Calculated properties

KPbPS4 in Pnma
functional: r2SCAN+rVV10
cell volume (28 atoms): 715.1 Å³
volume per atom: 25.54 Å³

CsInF3 in Fm-3m
functional: AM05
volume of the unit cell: 841.1 Å³
number of atoms in the cell: 40

CaAg2Ga3 in P6/mmm
functional: GGA-PBEsol
cell volume V (Z = 1): 113.0 Å³

CaMgO2 in P4/nmm
functional: r2SCAN-L
volume of the unit cell (Z = 2): 100.6 Å³

zinc-blende CdS in F-43m
functional: DFT-LDA
volume of the conventional unit cell (Z = 4): 192.4 Å³

Zn2HgSe3 in I212121
functional: r2SCAN+SOC
conventional cell volume: 535.1 Å³
number of atoms in the cell: 24

C16H14N2O10 in P-1
functional: r2SCAN+rVV10
conventional cell volume: 393.1 Å³
number of formula units Z: 1

WCoPt in Imm2
functional: DFT-LDA
cell volume V: 79.44 Å³
number of atoms in the cell: 6
volume per atom: 13.24 Å³

VGa in Cmcm
functional: HSE06 hybrid DFT
cell volume V (Z = 4): 111.0 Å³
volume per atom: 13.88 Å³

AuIn in P4/nmm
functional: HSE06 hybrid DFT
unit cell volume: 84.83 Å³
number of atoms in the cell: 4

Sr4Cl5F3 in P-43m
functional: r2SCAN meta-GGA
cell volume V: 292.6 Å³
number of formula units Z: 1

Pb3Bi2Si3O12 in P21
functional: r2SCAN meta-GGA
volume of the unit cell: 599.6 Å³
number of atoms in the cell: 40

La4Zn4InSn3 in Pm
functional: PET-OMat-S (machine-learned potential)
unit cell volume (Z = 1): 309.6 Å³
volume per atom: 25.80 Å³

CaF2 in Fm-3m
functional: DFT-LDA
unit cell volume: 151.0 Å³
number of atoms in the cell: 12

Ga15PbSnSb15 in R3m
functional: r2SCAN+rVV10
unit-cell volume (hexagonal axes): 2788 Å³
number of formula units Z: 3

TaZrC2 in C2/m
functional: DFT-LDA
unit cell volume (Z = 6): 277.7 Å³
volume per atom: 11.57 Å³